DFT results

* K2CeO3 [C2/m]: r²SCAN magnetic moment 0.00 μB per formula unit
* Sr7O(AsO4)4 [R-3m]: r²SCAN M_tot 0.00 μB per formula unit
* CaZr3Se6Cl2 [R-3m]: r2SCAN+rVV10 magnetic moment 0.00 μB per formula unit
* Mo12Co17 [R3m]: r²SCAN (remark: the magnetic order is undecided) magnetic moment 20.72 μB/formula unit
* TiVO4 [Pmc21]: GGA-PBEsol (remark: other calculations of this phase find no net moment) total spin moment 0.98 μB/formula unit
* PrPt5 [P6/mmm]: r2SCAN-L (remark: other calculations of this phase find no net moment) net moment per formula unit 2.07 μB
* Sc2CuGeO5 [P3m1]: BEEF-vdW (remark: another spin order may be lower) total magnetic moment per formula unit 0.75 μB
* CaZn [Pm-3m]: r²SCAN total magnetic moment 0.00 μB/formula unit
* TiReS3Se [P3m1]: GGA-PBEsol (remark: another spin order may be lower) net moment per formula unit 0.58 μB
* NiB [I41/amd]: r²SCAN total magnetic moment 0.00 μB/formula unit
* Hf3Zr2TiC4N2 [Pmma]: GGA-PBEsol total magnetic moment 0.00 μB per formula unit
* Mn6GaAgN2 [Fm-3m]: r²SCAN (remark: another spin order may be lower) total spin moment 18.18 μB/formula unit
* Mn6FeGaO2 [Fm-3m]: r²SCAN (remark: another spin order may be lower) magnetic moment 23.90 μB per formula unit
* Mg5Zn5Te6Se4 [P-4m2]: HSE magnetic moment 0.00 μB/formula unit
* RuMo2Te4 [P1]: r2SCAN+rVV10 total spin moment 0.00 μB per formula unit
* Mn2RuAuSb2 [P-4m2]: GGA-PBEsol (remark: another spin order may be lower) magnetic moment per formula unit 7.06 μB
* Mg11V10O21 [Cm]: r²SCAN total magnetic moment 0.00 μB/formula unit
* Rb2Lu2HfO6 [C2/m]: r2SCAN+rVV10 magnetic moment 0.00 μB per formula unit
* RbLiO [Pnma]: r²SCAN net magnetic moment 0.00 μB per formula unit
* LaAl2N3 [Cmc21]: GGA-PBEsol total spin moment 0.00 μB/formula unit
* W2MoReS8 [P-6m2]: PBE+D3(BJ) total spin moment 0.34 μB/formula unit
* Ni5Sn [Cmmm]: GGA-PBEsol net moment per formula unit 0.72 μB
* ScZnCH [R-3m]: r²SCAN total spin moment per formula unit 0.00 μB
* Fe3Co2Mn [Cmmm]: GGA-PBE (remark: another spin order may be lower) total magnetic moment 13.04 μB/formula unit
* LiCaAs [Pnma]: r2SCAN+rVV10 net moment m per formula unit 0.00 Bohr magnetons
* Sc2Nb2AlC2Cl [P63/mmc]: r²SCAN M_tot 0.00 μB per formula unit
* PbTiWO6 [P21/c]: r²SCAN net magnetic moment 0.00 μB per formula unit
* FePt2Ni [P4/mmm]: GGA-PBE magnetic moment per formula unit 4.77 μB
* Ho2Os2Al [Immm]: r²SCAN (remark: 4f moments left out) total spin moment per formula unit 0.00 μB
* BaCaIr2Si2 [P4mm]: r2SCAN+rVV10 magnetic moment per formula unit 0.29 μB
* Ra2LaOsO6 [Fm-3m]: TM (remark: not the ground state) net moment 2.99 μB/formula unit
* Fe2Pd8Al [C2/m]: GGA-PBEsol total magnetic moment 7.84 μB/formula unit